First-principles data

| formula | symmetry | case | functional | result |
|---|---|---|---|---|
| Al2 Mo5 W1 | P-4m2 | - | EAM (force field) | C44 89.08 GPa; Voigt-Reuss-Hill Poisson ratio ν_VRH 0.301; polycrystalline longitudinal elastic wave velocity vl 6.374 km/s; speed of sound (shear waves, polycrystal) 3.401 km/s; θD from elastic constants 444.6 K |
| Co1 Mg2 Y1 | P-1 | (010)-oriented surface, terminated by Mg over MgCo | r2SCAN meta-GGA | mean tensile surface stress (τ11 + τ22)/2 1.0 N/m |